First-principles data

Calculations on ZnNiGeO4 (Cmcm, No. 63) with r²SCAN+U yield an energy above the convex hull of 89 meV per atom and a mass density of 5.73 g cm⁻³.
Calculations on SrNi6Si4 (P-6m2, No. 187) with r²SCAN yield an elastic constant C11 of 252 GPa, an elastic constant C12 of 125 GPa, an elastic constant C13 of 114 GPa, an elastic constant C33 of 257 GPa and an elastic constant C44 of 77.9 GPa.
Calculations on cubic Au(111)/orthorhombic Cu3Ge(100), lattice match 3 with r²SCAN+rVV10 yield an ideal work of separation (W_sep) of 2.30 J/m^2, a shortest interatomic distance across the interface of 2.54 angstrom and a CPD of 0.315 eV.
Calculations on La4AuAl (P4/mmm, No. 123) with BEEF-vdW yield an average DOS within approximately ±0.4 eV of the Fermi level of 1.302 states/eV per atom.
Calculations on the (10-17) surface plane of KAcS2 (R-3m, No. 166) with r²SCAN+rVV10 yield a surface formation energy of 0.6 J/m^2.
With r²SCAN, we obtain for Ti3CoZn2 (P4/mmm, No. 123) a magnetic moment of 0.2 μB per atom.
With GGA-PBEsol, we obtain for Ca2CuAuO4 (P4/mmm, No. 123) a wavenumber of the lowest-lying optical phonon at the Brillouin zone centre (negative if imaginary) of -119.4 cm^-1.
With r²SCAN, we obtain for CrMn2As4 (C2/m, No. 12) a chromium 3d occupation number per atom of 5.0, a mean energy of the filled chromium 3d states measured from the Fermi level of -2.22 eV, a manganese 3d occupation number per atom of 5.6, a mean energy of the filled manganese 3d states measured from the Fermi level of -3.01 eV, an arsenic 4s occupation number per atom of 1.7 and a mean energy of the filled arsenic 4s states measured from the Fermi level of -10.93 eV.
With r²SCAN, we obtain for Cu3AuF8 (P-1, No. 2) a conduction-band density-of-states effective mass of 14 m_0, a CB effective density of states at 300 K of 1.3e+21 cm⁻³, a CB1–CB2 separation within the CBM spin channel of 0.04 eV, a mh* of 14 m_0, a density of states effective mass of holes of 10 m_0 and an effective valence band density of states (300 K) of 8.2e+20 cm⁻³.
Calculations on MoGaOCl4 (C2) with HSE06 (remark: doubtful) yield a me* of 1.89 m_0.
With r²SCAN shifted to the HSE06 gap, we obtain for MgTaNbO6 (P-31c, No. 163) a static index of refraction (electronic only) of 2.11, a high-frequency relative permittivity of 4.45, a RI at 589 nm of 2.17, a birefringence Δn at long wavelengths of 0.204, a birefringence Δn at 589 nm of 0.223 and an Abbe number (νd) of 28.
Calculations on Mg4TiZn5 (P4/mmm, No. 123) with r²SCAN yield an electric field gradient (EFG) Vzz at titanium nuclei of 4.04 ×10²¹ V/m², an asymmetry parameter of the electric field gradient at Ti of 0.00, a magnitude of e²qQ/h at the Ti site of 24.1 MHz and a highest pure quadrupole resonance frequency of titanium of 5.17 MHz.